Task: estimate the r2SCAN result for the (110) surface of HfTi4N4 in I4/m (ending in TiN over TiN and TiN).
Answer: vacuum work function 2.7 eV

Q: What does r2SCAN+U give for Rb2AgPuBr6 in P21/c?
A: The Pu atomic magnetic moment μ(Pu) is 4.81 μB.

Task: estimate the r2SCAN result for La3Mg2In3 in Immm.
Answer: plasma energy ħω_p 2.13 eV, vF,rms 3.12 ×10⁵ m/s, bulk resistivity × electron mean free path 37.9 ×10⁻¹⁶ Ω m², lowest plasma frequency ωp 1.94 eV, ωp,max 2.34 eV and ρλ product along the best axis 32.8 ×10⁻¹⁶ Ω m²

Q: What does r2SCAN give for Ba5Ag2In in I4/mcm?
A: The average Bader volume of Ba is 37.3 Å^3, the average Bader volume of Ag is 41.9 Å^3 and the average Bader volume of In is 65.1 Å^3.

Q: What does r2SCAN+rVV10 give for Ba2Sn3S8 in C2/m?
A: The electron effective mass along b is 0.27 m₀, the effective electron mass at 9° to the [10−1] direction is 0.39 m₀ and the electron effective mass at 29° from the normal to the ab plane is 0.54 m₀.

Task: estimate the r2SCAN with HSE06 band edges result for Zr on the Nd site in matlockite-type neodymium oxychloride.
Answer: unpaired electron count excluding 4f shells at charge +1 0.00 and unpaired electron count excluding 4f shells at charge 0 1

Task: estimate the r2SCAN result for Cu2ZnSiSe2S2 in C2.
Answer: maximum thickness-shear electromechanical coupling coefficient k² 0.1 %, maximum effective transverse piezoelectric coefficient e31,f 0.08 C/m2 and maximum energy harvesting figure of merit 0.08 GPa

Task: estimate the r2SCAN+U shifted to the HSE06 gap result for Lu2MgWO6 in P1.
Answer: static index of refraction (electronic only) 2.14, electronic contribution to the dielectric constant 4.58, refractive index at 589 nm 2.16, long-wavelength Δn 0.051, 589 nm birefringence 0.104 and lowest photon energy with direct absorption coefficient α_dir ≥ 1 μm⁻¹ 1.91 eV

Q: What does r2SCAN give for Ta3V3C in Fd-3m?
A: The real dielectric function ε1(633 nm) is 3.8 and the imaginary part of the dielectric function at 633 nm is 34.

Q: What does r2SCAN give for HgBeS2 in I-42d (remark: signs depend on the cell's orientation)?
A: The ionic contribution to the Pockels coefficient r63 is -9.20 pm/V and the ionic contribution to the Pockels coefficient r41 is -1.80 pm/V.

Q: What does r2SCAN+U give for YCrW2O8 in P2/c?
A: The mean atomic volume is 12 A^3/atom.

Task: estimate the r2SCAN result for a (100)-oriented surface of Au2Cu8Ge in C2/m (12.6 Å thin film).
Answer: vacuum work function 4.8 eV

Q: What does r2SCAN give for Ba2NdNbO6 in C2/m?
A: The Nb–O nearest-neighbor distance is 2.00 Å, the Nd–O nearest-neighbor distance is 2.35 Å and the Ba–O nearest-neighbor distance is 2.70 Å.

Task: estimate the HSE06 result for ZnIn4P4Se in R3m ((0001) biaxial strain, ε = +0.8%).
Answer: calculated direct band gap 1.372 eV, strain energy per atom 1.240 meV atom⁻¹ and mean biaxial stress (tension positive) 1.124 GPa

Q: What does r2SCAN give for Rb10Au4S in R-3m?
A: The mean atomic volume is 46 A^3/atom.

Task: estimate the r2SCAN+rVV10 result for Cs2MgU2Se6 in C2/m.
Answer: density of electronic states at εF 0.23 per eV per atom

Q: What does r2SCAN+rVV10 give for Sr6Se5 in C2/m?
A: The average Bader volume of Sr is 21.9 Å^3 and the average Bader volume of Se is 41.9 Å^3.

Task: estimate the HSE06 with spin–orbit coupling result for the AlAs/ZnSe interface (substrate: GaAs0.5P0.5(110)) (remark: this method failed a lab check: barrier for electrons).
Answer: CBO (ZnSe − AlAs) 0.0933 eV

Task: estimate the r2SCAN result for Cs4KLiGa2F12 in R-3m (remark: without LO-TO splitting).
Answer: ω_max(Γ) 566 cm⁻¹

Q: What does r2SCAN give for LaNiAl3 in Pnma?
A: The L* (CIELAB colour) is 79, the CIE a* is -2, the b* value is 0.00 and the chroma C* is 2.

Q: What does HSE06 give for Cs3Ce2AcTe6 in C2/m?
A: The calculated band gap is 2.3 eV.

Task: estimate the r2SCAN with spin–orbit coupling result for electrons in Sr2TaO3N in Cmcm.
Answer: peak thermoelectric power factor per relaxation time at 300 K 9.5 ×10¹⁰ W/(m K² s), peak thermoelectric power factor per relaxation time at 600 K 18 ×10¹⁰ W/(m K² s) and peak thermoelectric power factor per relaxation time at 900 K 26 ×10¹⁰ W/(m K² s)

Task: estimate the HSE06 result for Li3Ti3Ir3SnSi2 in Imm2.
Answer: lowest zone-center optical phonon frequency (negative if imaginary) 103.5 cm⁻¹

Task: estimate the r2SCAN result for RbLiSi2O5 in P21.
Answer: electron DOS effective mass 0.48 m₀, effective density of states at the conduction band edge at 300 K 8.5e+18 cm⁻³, energy offset of the second conduction band from the first 2.24 eV, mh* 22 m₀, mh* (DOS) 22 m₀ and valence-band effective DOS at 300 K 2.7e+21 cm⁻³

Q: What does r2SCAN+U give for nickel tungstate in C2/m?
A: The hole effective mass mh* at 2° from [001] is 2.7 m₀, the effective mass of holes in the b direction is 6.0 m₀ and the hole effective mass at 2° from the normal to the bc plane is 8.2 m₀.

Q: What does PBEsol give for Ni2CuPb in Pmmn?
A: The heat of formation is 0.1 eV atom⁻¹.

Task: estimate the PET-OMat-S (machine-learned potential) result for Hg2Zn2SeTe3 in P3m1.
Answer: G_VRH 16.69 GPa, E_VRH 43.84 GPa, elastic stiffness constant C11 62.23 GPa, elastic stiffness constant C12 31.86 GPa, elastic stiffness constant C13 21.73 GPa and elastic stiffness constant C33 77.87 GPa

Task: estimate the r2SCAN result for Pd7Bi2 in P42/mnm.
Answer: maximum ρλ over the transport axes 18.9 ×10⁻¹⁶ Ω m²

Task: estimate the r2SCAN result for Na2PtC2 in P-3m1 (T = 300 K).
Answer: lattice contribution to the thermal conductivity 9.0 W m⁻¹ K⁻¹, phonon thermal conductivity of the isotopically pure crystal 9.0 W m⁻¹ K⁻¹, lattice thermal conductivity including grain-boundary scattering (100 nm grains) 6.6 W m⁻¹ K⁻¹, lattice thermal diffusivity 4.8 mm²/s, constant-volume heat capacity 1.86 MJ/(m³ K) and heat-capacity-weighted mean anharmonic linewidth relative to frequency (%) 3.0

Task: estimate the HSE06 with spin–orbit coupling result for the GaAs0.4375Sb0.5625/AlAs0.75Sb0.25 interface (substrate: InP(001)).
Answer: CBO (AlAs0.75Sb0.25 − GaAs0.4375Sb0.5625) 0.142 eV, VBO (GaAs0.4375Sb0.5625 − AlAs0.75Sb0.25) 0.665 eV, calculated Eg(GaAs0.4375Sb0.5625) 0.693 eV and calculated Eg(AlAs0.75Sb0.25) 1.50 eV

Q: What does SevenNet-0 (machine-learned potential) give for RbYIn2I6 in R3?
A: The heat of formation is -1.2 eV atom⁻¹.

Q: What does r2SCAN with HSE06 band edges give for Pr on Mg's site in Mg3WN4 in Pmn21 (site 2a at 0 0.16 0)?
A: The zero-phonon line for hole capture in charge state 0 is 3.75 eV, the structural relaxation energy after a defect of charge 0 captures a hole is 0.55 eV, the average phonon energy for hole capture in charge state 0 is 70 meV, the lower bound on the Huang–Rhys factor S for hole capture in charge state 0 is 7.9, the classical barrier for nonradiative hole capture in charge state 0 is 4.65 eV and the emission peak energy for radiative hole capture in charge state 0 is 3.20 eV.